First-principles data

r²SCAN+SOC predicts that TaMo₅ [Cmmm] has a unit cell volume (Z = 2) of 191.7 Å³.
rVV10 predicts that tin tetrahydride (SnH₄) [C2/c] (remark: doubtful: two programs disagree under rVV10) has a unit cell volume (20 atoms) of 289.0 Å³ and a volume per atom of 14.45 Å³.
DFT-r2SCAN predicts that Cr₈Co [I4/mmm] (remark: doubtful) has a unit cell volume of 204.6 Å³ and a number of formula units Z of 2.
r²SCAN+rVV10 predicts that Pt₂OCl₂ [I4₁/amd] has a unit cell volume of 406.6 Å³, a number of atoms in the cell of 20 and a volume per atom of 20.33 Å³.
DFT-r2SCAN gives Ca₃TiOS₄ [P1̄] a unit cell volume (72 atoms) of 1469 Å³.
rVV10 gives C₆H₁₁NO₅ [P1] a unit cell volume of 185.7 Å³, a number of formula units Z of 1 and a volume per atom of 8.073 Å³.
DFT-PBEsol predicts that quartz-type germanium oxide has a unit cell volume (Z = 3) of 122.7 Å³.
DFT-PBEsol gives Li₅BiO₅ [C2/m] a unit cell volume (Z = 2) of 232.1 Å³.
DFT-r2SCAN predicts that MgRu₂Al₂ [I4/mmm] has a unit cell volume (Z = 2) of 144.0 Å³.
DFT-PBE predicts that CeBa₂NbO₆ [P4/mmm] has a unit cell volume (Z = 1) of 161.9 Å³.
DFT-HSE06 gives rutile titania [P4₂/mnm] a unit cell volume (6 atoms) of 61.78 Å³.
DFT-PBEsol predicts that M'-yttrium tantalate [P2/c] has a unit cell volume of 145.1 Å³ and a number of formula units Z of 2.
DFT-PBEsol predicts that barium titanium sulfide (BaTiS₃) [R3̄c] has a unit cell volume (hexagonal axes, 30 atoms) of 645.9 Å³ and a volume per atom of 21.53 Å³.
DFT-r2SCAN gives TiWAl [I4mm] a unit cell volume (6 atoms) of 94.83 Å³.
vdW-DF3-opt2 predicts that paraelectric antimony sulfide iodide has a unit cell volume (12 atoms) of 353.8 Å³.
DFT-r2SCAN predicts that Pb₅C₂Ge₃ [R3m] has a unit cell volume (hexagonal axes) of 797.0 Å³ and a number of formula units Z of 3.